Computed values

r2SCAN+rVV10 gives triclinic C22H24Eu2O16 in P-1, #2 a nearest neighbours (H–O) of 0.98 Å, a nearest neighbours (H–C) of 1.08 Å, a nearest neighbours (C–O) of 1.25 Å, a nearest neighbours (C–C) of 1.39 Å and a nearest neighbours (Eu–O) of 2.29 Å.
DFT-r2SCAN gives Y2CuAl3 in Cm a volume of 20 Å³/atom.
DFT-r2SCAN gives tetragonal HfTi2InB in P4/mmm, #123 an interband ε2 (0.5 eV) of 34, an interband ε2 (0.75 eV) of 18, an interband ε2 (1 eV) of 11, an interband ε2 (1.25 eV) of 11, an interband ε2 (1.5 eV) of 17 and an interband ε2 (2 eV) of 19.
DFT-PBEsol gives trigonal K3RbTl4S4 in P3m1, #156 a static dielectric constant of 10.
DFT-r2SCAN gives tetragonal Y5SiS4 in I4/m, #87 a formation energy of -2.0 eV/atom.
DFT-r2SCAN gives tetragonal YCo2Ga2B in P4/mmm, #123 a field gradient Vzz (Ga) of -0.02 ×10²¹ V/m², a field gradient Vzz (B) of 1.61 ×10²¹ V/m², a field gradient's asymmetry (B) of 0.00, a quadrupole coupling size (B) of 1.58 MHz and a highest NQR line (B) of 0.788 MHz.
r2SCAN+rVV10 predicts that cubic In3SnO6 in Ia-3, #206 has a bulk modulus of 163 GPa.
r2SCAN+rVV10 with HSE06 band edges gives Pnma Ni2Si(100) on I-42d SiO2(110) (remark: this method failed a lab check: a barrier's change between two metals on one substrate) an electron barrier of 3.68 eV and a hole barrier of 4.15 eV.
r2SCANh gives tetragonal silver indium sulfide an electronic permittivity of 5.97, a lowest optical vibration at Γ of 34 cm⁻¹ and a highest vibration at Γ, with the longitudinal shift of 352 cm⁻¹.
DFT-PBEsol predicts that trigonal Hf2Nb3MoC4 in P3m1, #156 has a density of 9.674 g/cm³, a mean distance to the nearest neighbour of 2.168 Å, a lattice constant a of 3.152 Å, a lattice constant c of 15.56 Å and a mean distance from the Hf site to its first shell of neighbours of 2.267 Å.
DFT-r2SCAN predicts that orthorhombic Y8InAl2 in Immm, #71 has a quadrupole coupling size (Al) of 5.64 MHz and a highest NQR line (Al) of 1.52 MHz.
r2SCAN + SOC gives orthorhombic Ca4BiNTe in Cmcm, #63 (remark: The undoped crystal's own electrons and holes change the coefficient by 10 μV/K or more up to 10¹⁸ per cm³ at 900 K, and the second set's often at heavier doping and lower temperature too. Those values hang on the gap, and on giving electrons and holes the same relaxation time. r2SCAN usually makes a gap too narrow. HSE06 gives these bands a gap of 0.87 eV) a undoped conductivity over relaxation time (a, 300 K) of 7.7e-06 ×10¹⁸ per Ω m s, a undoped conductivity over relaxation time (a, 600 K) of 0.0076 ×10¹⁸ per Ω m s, a undoped conductivity over relaxation time (a, 900 K) of 0.10 ×10¹⁸ per Ω m s, a undoped conductivity over relaxation time (b, 300 K) of 6.7e-06 ×10¹⁸ per Ω m s, a undoped conductivity over relaxation time (b, 600 K) of 0.0057 ×10¹⁸ per Ω m s and a undoped conductivity over relaxation time (b, 900 K) of 0.069 ×10¹⁸ per Ω m s.
HSE06 with r2SCAN's spin-orbit shift predicts that monolayer PtTeSe stacked on monolayer ZrS2 has a computed lower sheet's gap of 1.98 eV and a computed upper sheet's gap of 1.13 eV.
DFT-r2SCAN gives monoclinic TiSnO4 in Cm, #8 (remark: signs depend on the cell's orientation) a piezoelectric stress coefficient (e31) of 1.01 C/m², a piezoelectric stress coefficient (e32) of -0.51 C/m², a piezoelectric stress coefficient (e33) of 1.37 C/m² and a piezoelectric stress coefficient (e35) of -0.33 C/m².
r2SCAN with HSE06 band edges gives substitutional W on the Sb site (W_{Sb}) in trigonal AlSnSbO6 in P-31c, #163 (remark: further charges may be stable) an emission width at 300 K (hole capture at charge 0) of 0.62 eV.
DFT-HSE06 predicts that substitutional Ti on the W site (Ti_{W}) in 2H-tungsten diselenide in P63/mmc, #194 (remark: another spin is within 0.1 eV) has a net spin moment (charge 0) of 0 μB.
r2SCAN+rVV10 gives orthorhombic SrYAgTe2Se in Cmcm, #63 a rms displacement at 298 K (Se, a) of 0.098 Å, a rms displacement at 298 K (Se, b) of 0.105 Å and a rms displacement at 298 K (Se, c) of 0.096 Å.
G0W0+BSE gives monoclinic NaZnSO4F in C2/c, #15 a binding energy of the lowest direct exciton of 1.345 eV and a refractive index at 589 nm with excitons of 1.579.
DFT-r2SCAN predicts that monoclinic BaWO2F4 in P2/c, #13 has an energy above hull of 0.0 meV/atom, a cohesive energy of 5.66 eV/atom, a density of 5.70 g/cm³ and a formation energy with spin-orbit coupling of -3.249 eV/atom.
DFT-r2SCAN predicts that N on a lattice site complexed with As on a lattice site (N_{C}–As_{C}) in diamond (carbon) has a transition level above valence band (+2/+1) of 1.69 eV and a transition level above valence band (+1/0) of 2.48 eV.
DFT-r2SCAN gives Sn7C in P-43m (+1.5% shear strain between [001] and [110]) a lowest optical phonon at the zone centre (negative if imaginary) of 44.17 cm⁻¹.
DFT-r2SCAN predicts that monoclinic Cu3Au2Al2 in C2/m, #12 has a unscreened plasma energy of free electrons of 6.47 eV, a least unscreened plasma energy over polarisations of 6.04 eV, a lowest plasmon of 13.27 eV, a plasmonic quality −ε1/ε2 at 633 nm of 0.60, a sunlight absorbed by an opaque piece of 30 % and a daylight through a 10 nm film of 25 %.
HSE06 + SOC gives hole-type charge carriers in monoclinic Cs2SiS3 in C2/m, #12 (remark: The holes are so heavy that they may hop rather than move in bands, which the calculation assumes) a Seebeck coefficient at 600 K (doping 1e+18 per cm³) of 769 μV/K, a Seebeck coefficient at 600 K (doping 1e+19 per cm³) of 570 μV/K, a Seebeck coefficient at 600 K (doping 1e+20 per cm³) of 372 μV/K and a Seebeck coefficient at 600 K (doping 1e+21 per cm³) of 175 μV/K.
HSE06 + SOC gives an AlAs/In0.1875Al0.8125As0.625P0.375 heterostructure, strained to AlAs (110) an electron barrier from the first layer into the second of 0.008 eV, a hole barrier from the first layer into the second of 0.021 eV, a computed first layer's gap of 1.992 eV and a computed second layer's gap of 2.021 eV.